Calculated properties

orthorhombic O4SiSn in Cmmm by PBEsol → unit cell volume 119.4 Å³, number of formula units Z 2
trigonal SeSn2Te3 in P3m1 by rVV10 → unit cell volume 377.2 Å³, number of formula units Z 2
trigonal Au5CuSn6 in P-3m1 by MACE-MPA-0 (machine-learned potential) → unit cell volume (Z = 1) 277.3 Å³
orthorhombic ordered Sn0.75Si0.25 in Fmm2 by GFN1-xTB (tight binding) → unit cell volume (16 atoms) 513.5 Å³
monoclinic HfPt2S10Ta2 in C2/m by rVV10 → unit cell volume (30 atoms) 618.6 Å³
hexagonal P2Ru3SiZr3 in P-62m by r2SCAN → unit cell volume (9 atoms) 138.7 Å³
orthorhombic BaO6SrTiZr in Pmmm by CHGNet 0.3.0 (machine-learned potential) → unit cell volume 138.7 Å³, number of formula units Z 1, volume per atom 13.87 Å³
tetragonal BaN2Os in P4/mmm by r2SCAN → unit cell volume (Z = 1) 65.60 Å³, volume per atom 16.40 Å³
orthorhombic C3Hf3NZr in Pmmm by r2SCAN → unit cell volume 98.88 Å³, number of formula units Z 1
monoclinic Ca2Ga6Zn in C2/m by PBEsol → unit cell volume 346.6 Å³, number of formula units Z 2, volume per atom 19.25 Å³
orthorhombic Br3Mo in Pmmn by PBEsol → unit cell volume (Z = 4) 477.0 Å³
monoclinic CaHNbO4 in Pc by r2SCAN → unit cell volume 160.3 Å³, number of formula units Z 2
cubic GaPd in Pm-3m by r2SCAN → unit cell volume 29.16 Å³, number of formula units Z 1
cubic CaGaIrTi in F-43m by PBEsol → unit cell volume 259.5 Å³, number of atoms in the cell 16, volume per atom 16.22 Å³
trigonal Er2O2S in P-3m1 by HISS → unit cell volume (Z = 1) 80.11 Å³, volume per atom 16.02 Å³
trigonal Cl6MgNaTl in P-31c by r²SCAN+rVV10 → unit cell volume (18 atoms) 443.2 Å³